Calculated properties

At the r2SCAN+U level, Fe1 O8 Rb1 S2 [P-3] (300 K) shows a lattice thermal diffusivity (D_lat) of 0.89 mm²/s and a heat capacity at constant volume (C_v) of 1.93 MJ/(m³ K).